First-principles data

HgSnBi₂ in Fm-3m by DFT (LDA) -> DOS near EF (about ±0.4 eV) 0.557 states/eV per atom
KLi2RhF6 in C2/c by DFT-HSE06 -> computed bandgap 4.55 eV
Y2PdAu3Ga4 in P-4m2, neutral Au vacancy (5-fold site), 30-atom cell, from the pure elements by optPBE-vdW (remark: doubtful: it includes the strain energy of another functional's geometry) -> ΔEf 0.67 eV
La3RuBr3 in I4132 by r²SCAN+rVV10 -> unscreened Drude ħω_p 1.32 eV, lowest plasmon excitation energy 10.51 eV, solar absorptance of an opaque sample 70 %, light transmittance τv of a 10 nm layer 46 %, mean imaginary part of the interband dielectric function from 800 to 2500 nm 5.9
BaGa4O7 in Pmn21, holes by HSE06+SOC -> absolute Seebeck coefficient S(T = 900 K) at doping level N = 1e+18 cm⁻³ 800 μV/K, absolute Seebeck coefficient S(T = 900 K) at doping level N = 1e+19 cm⁻³ 601 μV/K, absolute Seebeck coefficient S(T = 900 K) at doping level N = 1e+20 cm⁻³ 403 μV/K, absolute Seebeck coefficient S(T = 900 K) at doping level N = 1e+21 cm⁻³ 207 μV/K
CaSb₂F₁₂ in P-1, 2D slab, 1L by r²SCAN+D3(BJ) -> cleaving energy 0.23 J m-2
Pd₁₂Au₃Sb in P4/mmm by DFT-HSE06 -> maximum absolute local magnetic moment on Pd (atomic-sphere integration) 0.45 μ_B
TiIrP in P31m, sulfur-for-phosphorus substitution (9-fold site), 1 in every 9 substituted by DFT-HSE06 (remark: doubtful: it includes the strain energy of another functional's geometry) -> substitutional energy 0.91 eV
CsNiBr₃ (11-20) in P6₃/mmc, film thickness 11.1 Å by DFT-r2SCAN -> largest local spin magnetic moment μ_spin 1.553 μ_B
Au₃Zn₄Ga in P4/mmm by DFT-r2SCAN -> volume 15.7 Å3/atom
rhombohedral MoS₂(0001) with a HfIr₃(111) overlayer by r²SCAN+rVV10 with HSE06 band edges (remark: this method failed a lab check: a barrier's change between two metals on one substrate) -> n-type Schottky barrier 0.458 eV, p-type Schottky barrier 0.953 eV
ScAlN₂(010) [wurtzite (10-10)]/Na₂S₅(110) interface by r²SCAN+rVV10 -> interfacial work of separation 1.30 J m-2, minimum distance across the interface d_min 1.67 Å, interface dipole -0.177 eV
Hf₃₀.₆La₈.₆O₃₄N₂₆.₇ glass by r²SCAN+rVV10 (remark: a learned potential made the glass) -> electronic dielectric constant εel 5.61, εs 25.9
ZrSi2-type HfGe₂, -1.5% (010) biaxial strain by DFT-r2SCAN -> wavenumber of the lowest-lying optical phonon at the Brillouin zone centre (negative if imaginary) 79.83 cm⁻¹
Tl₂NbSCl₅ in I4mm by r²SCAN+rVV10 shifted to the HSE06 gap -> computed absorption onset energy minus bandgap 0.76 eV, E_onset (direct absorption, α = 10/μm) 3.48 eV, direct absorption coefficient at 589 nm 0.00 per μm, limiting efficiency of a 0.5-micrometre-thick solar cell based on the direct absorption spectrum 2.1 %
Sr₂W₂N₅ (010) in C2/m, Sr₂W₂N₅-terminated, with Sr₂W₂N₅ beneath by DFT-r2SCAN -> work function φ 2.39 eV
ScZr2Pd in I4/mmm by DFT-r2SCAN -> unscreened Drude ħω_p 3.56 eV, unscreened plasma energy (minimum over polarisation directions) 2.79 eV, lowest plasmon excitation energy 14.29 eV, plasmonic FOM (−Re ε/Im ε) at 633 nm 0.45, solar absorptance of an opaque sample 37 %, light transmittance τv of a 10 nm layer 25 %
Tl₂MnCl₂Br₄ (101) in I4/mmm, film thickness 22.8 Å by PBEsol+DMFT -> largest lasting magnetic moment of any d shell in the paramagnetic regime 3.334 μ_B, maximum instantaneous local moment of a d shell 3.541 μ_B
Sc₆As₂P₃Se in C2/m by DFT-r2SCAN -> bulk modulus B0 97 GPa
Mg₅Rh₂ in Ibam by DFT-r2SCAN -> CIE L* 85, CIELAB a* -1, b* value 10, CIELAB chroma C* 10
C₁₀H₁₂FNO₃ in P2₁ by r²SCAN+rVV10 -> C 2p PDOS per atom integrated over occupied states 2.7, occupied C 2p band centre relative to the VBM -4.51 eV, H 1s PDOS per atom integrated over occupied states 0.6, occupied H 1s band centre relative to the VBM -5.59 eV, O 2p PDOS per atom integrated over occupied states 4.7, occupied O 2p band centre relative to the VBM -2.99 eV
Ag₂PdGaF₆ in P-1 by r²SCAN shifted to the HSE06 gap -> long-wavelength refractive index 1.86, high-frequency dielectric constant 3.48, index of refraction n for 589 nm light 1.98, optical birefringence (λ → ∞) 0.243, birefringence (λ = 589 nm) 0.371, E_onset (direct absorption, α = 1/μm) 2.52 eV
Sr₈Y₃Cu₈ScNb₄O₃₂ in P1 by r²SCAN+U -> bulk modulus B0 131 GPa
Mg₂W₃O₈ in P2₁3 by DFT-r2SCAN -> net magnetic moment μ 0.00 Bohr magnetons per atom